Computed values

## AuGe2 [Pnnm, no. 58]
DFT-r2SCAN results
net magnetic moment: 0.00 μB per formula unit

## SrBi2NiSe5 [Cmcm, no. 63]
DFT-r2SCAN results
net magnetic moment: 0.00 μB per formula unit

## Zr6Ag5 [I4/mmm]
DFT-r2SCAN results
net magnetic moment: 0.00 μB per formula unit

## Si2ON2 [Imm2]
DFT-r2SCAN results
net magnetic moment: 0.00 μB per formula unit

## MnAs8Te [P21/m]
DFT-r2SCAN results
net magnetic moment: 0.00 μB per formula unit

## La3Ga4Cl [I4/mcm, no. 140]
DFT-r2SCAN results
net magnetic moment: 0.00 μB per formula unit

## LiBiCr4O8 [Imm2, no. 44]
DFT-PBEsol results
net magnetic moment: 0.00 μB per formula unit

## LiGeSe2 [P-1, no. 2]
DFT-r2SCAN results
net magnetic moment: 0.00 μB per formula unit

## AlHf3S6 [I41/amd]
r2SCAN+rVV10 results
net magnetic moment: 0.00 μB per formula unit

## NiSi31B16P16 [C2, no. 5]
DFT-r2SCAN results
net magnetic moment: 0.00 μB per formula unit

## Mn2GeI6 [C2/m]
DFT-HSE06 results
remark: another spin order may be lower
net magnetic moment: 10.00 μB per formula unit

## K2CuNbS4 [Fddd, no. 70]
r2SCAN+rVV10 results
net magnetic moment: 0.00 μB per formula unit